Simulation summary

## tetragonal CeMnAsO in P4/nmm, No. 129
r²SCAN results
energy above the ground-state hull: 0.0 meV per atom
cohesive energy: 5.37 eV atom⁻¹
ρ: 6.40 g/cm³

## CsHgRhCl6 in P312
r2SCAN+rVV10 results
Cl 3p PDOS per atom integrated over occupied states: 5.5
occupied Cl 3p band center relative to the valence band maximum: -2.34 eV

## Fe13Zn3 in Pm-3m
r²SCAN results
ρ: 7.98 g/cm³
formation energy ΔEcp relative to the most competing phases: 30 meV per atom
cohesive energy: 4.04 eV atom⁻¹
density of states at the Fermi level: 0.42 per eV per atom

## La2SnTe5 in Pbam
r2SCAN+rVV10 results
Vzz at the La nucleus: -3.43 ×10²¹ V/m²
(Vxx − Vyy)/Vzz at the La site: 0.66
abs(CQ) for La: 17.1 MHz
highest pure quadrupole resonance frequency of lanthanum: 3.50 MHz

## rhombohedral GaAlO2 in R-3m, No. 166, under uniaxial strain of +1.2% in the [1-100] direction
r²SCAN results
frequency of the lowest Γ-point optical mode (negative values denote imaginary frequencies): 118.4 1/cm

## tetragonal CaAuMnSi2 in I-4m2, No. 119
HSE06 results
frequency of the lowest Γ-point optical mode (negative values denote imaginary frequencies): 95.37 1/cm

## AuSnTe in Pca21
r2SCAN+rVV10 results
avg. Bader vol. (Au): 24.3 Å³
avg. Bader vol. (Sn): 23.0 Å³
avg. Bader vol. (Te): 30.1 Å³

## hexagonal Mg3Pt2Sn2 in P63/mmc, No. 194
r²SCAN results
density of electronic states at εF: 0.29 per eV per atom

## zinc-blende ZnS in F-43m, Fe on Zn's site
HSE06 results
ZPL energy for electron capture by the +1 charge state: 2.71 eV
E_rel (e⁻ capture at q = +1): 0.35 eV
average phonon energy for electron capture in charge state +1: 38 meV
lower limit of the Huang-Rhys parameter for electron capture at q = +1: 9.2
classical electron capture barrier ΔEb (initial charge +1): 4.01 eV
emission peak energy for radiative electron capture in charge state +1: 2.37 eV

## perovskite CaMnO3 in Pnma, No. 62
r2SCAN+U results
Mn–O nearest-neighbor distance: 1.90 angstrom
Ca–O nearest-neighbor distance: 2.31 angstrom

## cubic TiNb2V in F-43m, No. 216
MACE-MPA-0 (machine-learned potential) results
frequency of the lowest Γ-point optical mode (negative values denote imaginary frequencies): 107.8 1/cm

## monoclinic As2SeS2 in P21/c, No. 14, Se-site F
r2SCAN+rVV10 with HSE06 band edges results
E(+/0) - E_VBM: 1.02 eV
E_CBM - E(+/0): 0.78 eV
E(0/−) - E_VBM: 1.28 eV
E_CBM - E(0/−): 0.51 eV

## Co(BF4)2 in C2/c
r2SCAN+U+rVV10 results
band gap pressure coefficient: 50.0 meV/GPa
calculated V(dE_g/dV): -0.61 eV
calculated rate of change of the minimum vertical gap with the natural logarithm of volume: -0.57 eV
logarithmic derivative of the magnetic moment with respect to volume: 0.00
bulk modulus under hydrostatic loading: 12.3 GPa

## orthorhombic CsNaTiO3 in Cmcm, No. 63, Cs on the Na site, at the allowed chemical potentials that minimize its formation energy
r2SCAN with HSE06 band edges results
formation energy (charge 0, Fermi level at VBM): 1.65 eV

## monoclinic Li4Sr3Ge2N6 in C2/m, No. 12
r²SCAN results
remark: without LO-TO splitting
ω_max(Γ): 750 1/cm

## hexagonal HfRh6Ge4 in P-6m2, No. 187
r²SCAN results
CIELAB lightness: 77
a* coordinate in CIELAB color space: 0.00
b* coordinate in CIELAB colour space: 3
C* (CIELAB color): 3

## Ag4In5 in C2/m, (100) surface, 5.0 Å film
PBEsol results
average DOS within approximately ±0.2 eV of the Fermi level: 0.441 states/eV per atom

## Cu2HgGeTe2S2 in Fmm2
r²SCAN results
remark: without LO-TO splitting
ω_max(Γ): 315 1/cm

## triclinic Cr(PO4)F in P-1, No. 2
r2SCAN+U results
energy above the ground-state hull: 45 meV per atom
ρ: 3.41 g/cm³

## trigonal CaCu2S2 in P-3m1, No. 164
r²SCAN results
specific heat at constant volume at 298 K: 0.502 J/g·K

## trigonal DyH3, electrons in the conduction band
r2SCAN + SOC results
remark: The undoped crystal's own electrons and holes change the coefficient by 10 μV/K or more up to 10¹⁹ per cm³ at 300 K, up to 10²⁰ at 600 K and up to 10²⁰ at 900 K, and the second set's often at heavier doping and lower temperature too. Those values, of which some even have their sign reversed, hang on the gap, and on giving electrons and holes the same relaxation time. r2SCAN can close a real gap. In the DFT code and without spin-orbit coupling, HSE06 gives these bands a gap of 0.22 eV
thermoelectric power at 600 K and a carrier density of 1e+18 cm⁻³: 9 μV K⁻¹
thermoelectric power at 600 K and a carrier density of 1e+19 cm⁻³: -23 μV K⁻¹
thermoelectric power at 600 K and a carrier density of 1e+20 cm⁻³: -101 μV K⁻¹

## ZrTiS4 in P-3m1
r2SCAN + SOC results
spin splitting of the valence band: 0.00 meV
VB spin-splitting coefficient α: 0.00 eV Å
spin splitting ΔCB: 0.00 meV
spin-splitting coefficient α for conduction electrons: 0.00 eV Å

## cubic TaWMo2 in Fm-3m, No. 225
r²SCAN results
D(EF) with spin-orbit interaction: 0.48 per eV per atom

## monoclinic Zn2Si2P3Sb in C2, No. 5
HSE06 results
calculated Eg: 1.55 eV